* hexagonal N1 Na3 (space group P6_3/mmc): PET-OMAD-S (machine-learned potential) conventional cell volume (8 atoms) 129.1 Å³
* tetragonal Ni3 P1 Zr1 (space group I4/mmm): r²SCAN+rVV10 conventional cell volume (20 atoms) 257.0 Å³
* Ga3AlO6 (space group Cm): LDA conventional cell volume 200.5 Å³, number of atoms in the cell 20
* monoclinic Au4 In1 Pd1 (space group C2/m): SOGGA conventional cell volume (12 atoms) 201.8 Å³